formula; space group; case; observed; theory; result
IrTe6I3; R-3c; -; -; r2SCAN+rVV10; "isochoric molar heat capacity at 50 K 129 J/(mol K); isochoric molar heat capacity at 100 K 203 J/(mol K); isochoric molar heat capacity at 200 K 236 J/(mol K); isochoric molar heat capacity at 298 K 243 J/(mol K); isochoric molar heat capacity at 600 K 248 J/(mol K); isochoric molar heat capacity at 1000 K 249 J/(mol K)"
K2SnO3; Pnma; -; -; r2SCAN; "vibrational entropy at 50 K 17.4 J/(mol K); vibrational entropy at 100 K 54.6 J/(mol K); vibrational entropy at 200 K 118.2 J/(mol K); vibrational entropy at 298 K 165.0 J/(mol K); vibrational entropy at 600 K 259.8 J/(mol K); vibrational entropy at 1000 K 334.2 J/(mol K)"
Nb2CrB6; P6/mmm; -; -; PBEsol+DMFT; Sommerfeld coefficient 24.552 mJ/(mol K²)
Al2Co; I41/amd; -; -; PBEsol+DMFT; Sommerfeld coefficient 5.853 mJ/(mol K²)
Zr6GeTe2; P-62m; -; -; r2SCAN; "energy above the ground-state hull 38 meV atom⁻¹; E_coh per atom 5.45 eV atom⁻¹; electronic density of states at the Fermi level N(EF) 0.70 per eV per atom; band-structure Sommerfeld coefficient γ_band 14.76 mJ/(mol K²); calculated density 7.42 g/cm³; spin-orbit-corrected formation energy per atom -0.721 eV atom⁻¹"
Sc3OsZn2; Cmmm; -; -; r2SCAN; "energy above the ground-state hull 0.0 meV atom⁻¹; E_coh per atom 4.34 eV atom⁻¹; electronic density of states at the Fermi level N(EF) 0.40 per eV per atom; band-structure Sommerfeld coefficient γ_band 5.58 mJ/(mol K²); calculated density 7.10 g/cm³; spin-orbit-corrected formation energy per atom -0.475 eV atom⁻¹"
SiB2CS2; R3m; -; -; r2SCAN+rVV10, harmonic, at constant volume; isochoric heat capacity at 298 K from r2SCAN harmonic lattice dynamics 90.0 J/(mol K)
TiCo2As2; P-3m1; uniaxially strained by +0.5% along [1-100]; -; PBEsol+DMFT; Sommerfeld coefficient 14.370 mJ/(mol K²)
MoPd4; I4/m; -; -; PBEsol+DMFT; Sommerfeld coefficient 12.070 mJ/(mol K²)
BaPd2Ag; R-3m; -; -; r2SCAN; "energy above the ground-state hull 87 meV atom⁻¹; E_coh per atom 3.69 eV atom⁻¹; electronic density of states at the Fermi level N(EF) 0.32 per eV per atom; band-structure Sommerfeld coefficient γ_band 3.04 mJ/(mol K²); calculated density 7.63 g/cm³"
Mn3Fe2Ni2; Imm2; at 15 GPa; -; PBEsol+DMFT; Sommerfeld coefficient 39.557 mJ/(mol K²)
Na2Pd3Pb2; R-3m; -; -; r2SCAN; "energy above the ground-state hull 21 meV atom⁻¹; E_coh per atom 3.17 eV atom⁻¹; electronic density of states at the Fermi level N(EF) 0.34 per eV per atom; band-structure Sommerfeld coefficient γ_band 5.67 mJ/(mol K²); calculated density 9.03 g/cm³; spin-orbit-corrected formation energy per atom -0.291 eV atom⁻¹"
Ta2WNbC4; Cmmm; -; -; PBEsol+DMFT; Sommerfeld coefficient 6.944 mJ/(mol K²)
MgAg2In2; Pmmn; -; -; r2SCAN; "energy above the ground-state hull 1 meV atom⁻¹; E_coh per atom 2.58 eV atom⁻¹; electronic density of states at the Fermi level N(EF) 0.27 per eV per atom; band-structure Sommerfeld coefficient γ_band 3.15 mJ/(mol K²); calculated density 7.28 g/cm³"
HfTiOS; P-3m1; -; -; PBEsol+DMFT; Sommerfeld coefficient 10.244 mJ/(mol K²)
Bi2CuZrS5; Cmc21; -; -; r2SCAN+rVV10; "energy above the ground-state hull 65 meV atom⁻¹; E_coh per atom 4.19 eV atom⁻¹; electronic density of states at the Fermi level N(EF) 0.23 per eV per atom; band-structure Sommerfeld coefficient γ_band 4.95 mJ/(mol K²); calculated density 6.26 g/cm³; spin-orbit-corrected formation energy per atom -0.767 eV atom⁻¹"
Y3SbO3; C2/m; -; -; r2SCAN; "vibrational entropy at 50 K 16.8 J/(mol K); vibrational entropy at 100 K 57.4 J/(mol K); vibrational entropy at 200 K 131.6 J/(mol K); vibrational entropy at 298 K 188.3 J/(mol K); vibrational entropy at 600 K 301.0 J/(mol K); vibrational entropy at 1000 K 387.8 J/(mol K)"
V5Si3; I4/mcm; -; standard entropy 208.78 J/(mol K) (298 K); r2SCAN; "vibrational entropy at 50 K 4.0 J/(mol K); vibrational entropy at 100 K 30.4 J/(mol K); vibrational entropy at 200 K 104.0 J/(mol K); vibrational entropy at 298 K 166.4 J/(mol K); vibrational entropy at 600 K 293.6 J/(mol K); vibrational entropy at 1000 K 392.8 J/(mol K)"
Y6CrSi2S14; P1; -; -; r2SCAN; "vibrational entropy at 50 K 48 J/(mol K); vibrational entropy at 100 K 182 J/(mol K); vibrational entropy at 200 K 442 J/(mol K); vibrational entropy at 298 K 635 J/(mol K); vibrational entropy at 600 K 1010 J/(mol K); vibrational entropy at 1000 K 1297 J/(mol K)"
Zr2IrZn; P21/m; -; -; r2SCAN; "energy above the ground-state hull 0.0 meV atom⁻¹; E_coh per atom 5.69 eV atom⁻¹; electronic density of states at the Fermi level N(EF) 0.44 per eV per atom; band-structure Sommerfeld coefficient γ_band 4.12 mJ/(mol K²); calculated density 9.75 g/cm³; spin-orbit-corrected formation energy per atom -0.695 eV atom⁻¹"
Ni3Ge2; Pnma; -; -; r2SCAN, harmonic; "entropy of lattice vibrations at 298 K at the r2SCAN level 157.0 J/(mol K); largest vibrational wavenumber at the Brillouin-zone centre (r2SCAN, LO shift omitted) 344 cm^-1; largest imaginary phonon frequency (r2SCAN, given as negative, 0 if none) 0 cm^-1; min ω_opt(Γ) (r2SCAN, < 0 if imaginary) 61 cm^-1; r2SCAN phonon frequency averaged over all modes 181 cm^-1; r2SCAN-calculated energy of zero-point motion 33.7 meV atom⁻¹"
SrCrSi4O10; P4/ncc; -; -; r2SCAN+U; "vibrational entropy at 50 K 24 J/(mol K); vibrational entropy at 100 K 75 J/(mol K); vibrational entropy at 200 K 181 J/(mol K); vibrational entropy at 298 K 272 J/(mol K); vibrational entropy at 600 K 485 J/(mol K); vibrational entropy at 1000 K 670 J/(mol K)"
VAl; R-3m; -; -; PBEsol+DMFT; Sommerfeld coefficient 6.478 mJ/(mol K²)
YCuSb2; P4/nmm; -; -; r2SCAN; "vibrational entropy at 50 K 24.8 J/(mol K); vibrational entropy at 100 K 68.4 J/(mol K); vibrational entropy at 200 K 128.8 J/(mol K); vibrational entropy at 298 K 167.2 J/(mol K); vibrational entropy at 600 K 235.6 J/(mol K); vibrational entropy at 1000 K 286.4 J/(mol K)"
DySnGe; Cmcm; -; -; r2SCAN; "vibrational entropy at 50 K 17.4 J/(mol K); vibrational entropy at 100 K 49.8 J/(mol K); vibrational entropy at 200 K 95.1 J/(mol K); vibrational entropy at 298 K 123.6 J/(mol K); vibrational entropy at 600 K 175.2 J/(mol K); vibrational entropy at 1000 K 213.3 J/(mol K)"
Ag2Au3Ga; C2/c; -; -; r2SCAN; "energy above the ground-state hull 22 meV atom⁻¹; E_coh per atom 3.24 eV atom⁻¹; electronic density of states at the Fermi level N(EF) 0.28 per eV per atom; band-structure Sommerfeld coefficient γ_band 3.96 mJ/(mol K²); calculated density 13.98 g/cm³; spin-orbit-corrected formation energy per atom -0.105 eV atom⁻¹"
CsIrWO6; Imma; -; -; r2SCAN; "energy above the ground-state hull 38 meV atom⁻¹; E_coh per atom 5.39 eV atom⁻¹; electronic density of states at the Fermi level N(EF) 0.33 per eV per atom; band-structure Sommerfeld coefficient γ_band 7.11 mJ/(mol K²); calculated density 7.51 g/cm³; spin-orbit-corrected formation energy per atom -1.762 eV atom⁻¹"
MgAg2Sn; P4/mmm; -; -; r2SCAN; "lowest zone-center optical phonon frequency (negative if imaginary) 69.76 cm^-1; average linear CTE at 300 K 23.09 10⁻⁶/K; mode-averaged Grüneisen parameter at T = 300 K 2.526; heat capacity at 300 K under constant pressure 102.72 J/(mol K); entropy at 298.15 K 176.00 J/(mol K)"
La2MgPt4Sb3; P-4m2; -; -; r2SCAN; "energy above the ground-state hull 49 meV atom⁻¹; E_coh per atom 5.03 eV atom⁻¹; electronic density of states at the Fermi level N(EF) 0.46 per eV per atom; band-structure Sommerfeld coefficient γ_band 10.8 mJ/(mol K²); calculated density 10.76 g/cm³; spin-orbit-corrected formation energy per atom -1.006 eV atom⁻¹"
Y3Au4In2; Amm2; -; -; r2SCAN; "energy above the ground-state hull 17 meV atom⁻¹; E_coh per atom 4.30 eV atom⁻¹; electronic density of states at the Fermi level N(EF) 0.59 per eV per atom; band-structure Sommerfeld coefficient γ_band 12.60 mJ/(mol K²); calculated density 10.62 g/cm³; spin-orbit-corrected formation energy per atom -0.896 eV atom⁻¹"
TmZnAl; P63/mmc; -; -; r2SCAN; "energy above the ground-state hull 16 meV atom⁻¹; electronic density of states at the Fermi level N(EF) 0.60 per eV per atom; band-structure Sommerfeld coefficient γ_band 4.20 mJ/(mol K²); calculated density 7.34 g/cm³"
Co2Te3O8; C2/c; -; -; r2SCAN+U; "isochoric molar heat capacity at 50 K 49 J/(mol K); isochoric molar heat capacity at 100 K 118 J/(mol K); isochoric molar heat capacity at 200 K 207 J/(mol K); isochoric molar heat capacity at 298 K 254 J/(mol K); isochoric molar heat capacity at 600 K 302 J/(mol K); isochoric molar heat capacity at 1000 K 316 J/(mol K)"